r²SCAN run on NaErO2 (C2/c) (remark: 4f levels left out) finished: energy above the convex hull = 0.0 meV atom⁻¹, volumetric mass density = 7.03 g/cc